| Crystal | Symmetry | Method | Density [g/cm³] | Energy above competing phases [meV/atom] | Cohesive energy [eV/atom] |
|---|---|---|---|---|---|
| gadolinium osmium oxide Gd₂OsO₇ | P1̄, no. 2 | r2SCAN | 7.09 | 74 | 5.91 |